Calculations on GaZn2Au4Ca (#166) with r²SCAN yield a ρλ along the worst axis of 16.5 ×10⁻¹⁶ Ω m².